{"compound": "bcc tantalum metal", "method": "optB88-vdW", "cell volume V (2 atoms) [Å³]": 36.26, "volume per atom [Å³]": 18.13}
{"compound": "AlBSb2", "space_group": "Pmn21", "method": "r²SCAN", "unit cell volume (8 atoms) [Å³]": 186.9, "volume per atom [Å³]": 23.37}
{"compound": "sodium germanate", "space_group": "Cmc2_1", "method": "PBE", "volume of the unit cell [Å³]": 349.6, "number of formula units Z": 4}
{"compound": "Cs2AgYCl6", "space_group": "Fm-3m", "method": "revTPSS", "unit cell volume (40 atoms) [Å³]": 1242, "volume per atom [Å³]": 31.06}
{"compound": "Ti4TaN4", "space_group": "I4/m", "method": "r²SCAN", "volume of the conventional unit cell (18 atoms) [Å³]": 191.2, "volume per atom [Å³]": 10.62}
{"compound": "Rh", "space_group": "Fm-3m", "method": "SCAN", "unit cell volume [Å³]": 54.31, "number of atoms in the cell": 4}
{"compound": "CsHSe3", "space_group": "P2_1", "method": "r²SCAN", "conventional cell volume [Å³]": 319.6, "number of atoms in the cell": 10}
{"compound": "Ge2Mg3ZnO6", "space_group": "P4mm", "method": "r²SCAN+rVV10", "volume of the unit cell [Å³]": 168.6, "number of formula units Z": 1}